At the AM05 level, Au2GaAsSe4 in I-4 shows an average volume per atom of 25.7 Å^3/atom.
According to r²SCAN+U, Bi2Cu9Ti12O36 in P-3, no. 147 has an average volume per atom of 10.4 Å^3/atom.
According to DFT-r2SCAN, the (21-31) surface plane of ordered Sr0.75Ca0.25Si2 in R32, no. 155 has a surface energy σ of 0.81 J m⁻².
At the mBEEF level, Cr3S4 in R-3 shows a calculated energy band gap of 0.00 eV.